Calculations on Rb5AuI4 in I4/mmm with DFT (PBEsol) yield a volume of the unit cell of 944.0 Å³, a number of atoms in the cell of 20 and a volume per atom of 47.20 Å³.

Calculations on AlB5N5Sb in Cm with PET-OMat-S+D3(BJ) (machine-learned potential) yield a volume of the unit cell (24 atoms) of 320.0 Å³.